First-principles data

## NbZr2Te4 (space group C2/m, monoclinic)
r²SCAN+rVV10 results
Nb-projected spin moment magnitude from a calculation with spin-orbit coupling: 1.26 μB

## Zr2Np2O5Se2 (space group I4/mmm, tetragonal)
r2SCAN meta-GGA results
Np-projected spin moment magnitude from a calculation with spin-orbit coupling: 3.40 μB
total spin moment (SOC included): 7.76 μB per formula unit

## Li3Pb2NpS6 (space group C2/m)
r2SCAN meta-GGA results
Np-projected spin moment magnitude from a calculation with spin-orbit coupling: 2.19 μB

## TaRhBaO6 (space group P312, trigonal)
r2SCAN meta-GGA results
Rh-projected spin moment magnitude from a calculation with spin-orbit coupling: 0.91 μB

## ThMnSe3 (space group Cmcm, orthorhombic)
r2SCAN meta-GGA results
Mn-projected spin moment magnitude from a calculation with spin-orbit coupling: 4.32 μB

## Cs2Ac2US6 (space group C2/m)
r²SCAN+rVV10 results
U-projected spin moment magnitude from a calculation with spin-orbit coupling: 1.78 μB
total spin moment (SOC included): 1.89 μB per formula unit

## Np2LaCs3Te6 (space group C2/m, monoclinic)
r²SCAN+rVV10 results
Np-projected spin moment magnitude from a calculation with spin-orbit coupling: 3.72 μB

## Ni2PuSrP2 (space group P-3m1, trigonal)
r2SCAN meta-GGA results
Pu-projected spin moment magnitude from a calculation with spin-orbit coupling: 4.38 μB
Ni-projected spin moment magnitude from a calculation with spin-orbit coupling: 0.16 μB
total spin moment (SOC included): 4.43 μB per formula unit

## Ti2Am2SrO7 (space group I4/mmm, tetragonal)
r²SCAN+U results
Am-projected spin moment magnitude from a calculation with spin-orbit coupling: 5.66 μB

## MnMg2BiO6 (space group Cmcm, orthorhombic)
r²SCAN+U results
Mn-projected spin moment magnitude from a calculation with spin-orbit coupling: 1.49 μB

## Na2Cu2PuSe4 (space group C2/m)
r2SCAN meta-GGA results
Pu-projected spin moment magnitude from a calculation with spin-orbit coupling: 4.15 μB

## Pt9MnTa2 (space group P4/mmm, tetragonal)
r2SCAN meta-GGA results
Mn-projected spin moment magnitude from a calculation with spin-orbit coupling: 4.28 μB

## ZnIr2Fe (space group C2/m, monoclinic)
r2SCAN meta-GGA results
Fe-projected spin moment magnitude from a calculation with spin-orbit coupling: 3.20 μB
Ir-projected spin moment magnitude from a calculation with spin-orbit coupling: 0.32 μB
total spin moment (SOC included): 3.75 μB per formula unit

## NbFeIrGa (space group F-43m)
r2SCAN meta-GGA results
Fe-projected spin moment magnitude from a calculation with spin-orbit coupling: 2.32 μB

## ScYSbSe (space group R3m, rhombohedral)
r²SCAN+rVV10 results
Y-projected spin moment magnitude from a calculation with spin-orbit coupling: 0.18 μB
total spin moment (SOC included): 0.66 μB per formula unit

## CrI2Br (space group C2/m, monoclinic)
r²SCAN+U+rVV10 results
Cr-projected spin moment magnitude from a calculation with spin-orbit coupling: 3.05 μB
total spin moment (SOC included): 3.02 μB per formula unit

## FeCaTeO6 (space group P312, trigonal)
r²SCAN+U results
Fe-projected spin moment magnitude from a calculation with spin-orbit coupling: 3.39 μB
total spin moment (SOC included): 4.00 μB per formula unit

## Pu2KCl7 (space group Cmmm, orthorhombic)
r²SCAN+rVV10 results
Pu-projected spin moment magnitude from a calculation with spin-orbit coupling: 4.52 μB

## Y2CoPt3Si4 (space group P-4m2)
r2SCAN meta-GGA results
Co-projected spin moment magnitude from a calculation with spin-orbit coupling: 1.26 μB

## Mn2PaSi2C (space group P4/mmm, tetragonal)
r2SCAN meta-GGA results
Mn-projected spin moment magnitude from a calculation with spin-orbit coupling: 2.29 μB

## NpCuLi2Se4 (space group P2/m, monoclinic)
r2SCAN meta-GGA results
Cu-projected spin moment magnitude from a calculation with spin-orbit coupling: 0.31 μB
Np-projected spin moment magnitude from a calculation with spin-orbit coupling: 2.82 μB
total spin moment (SOC included): 1.95 μB per formula unit

## InIrNiMg (space group F-43m, cubic)
r2SCAN meta-GGA results
Ni-projected spin moment magnitude from a calculation with spin-orbit coupling: 0.47 μB

## RuTaY2Si2 (space group P-4m2, tetragonal)
r2SCAN meta-GGA results
Y-projected spin moment magnitude from a calculation with spin-orbit coupling: 0.16 μB

## Ca2PuIr2 (space group Immm)
r2SCAN meta-GGA results
Pu-projected spin moment magnitude from a calculation with spin-orbit coupling: 4.25 μB
Ir-projected spin moment magnitude from a calculation with spin-orbit coupling: 0.27 μB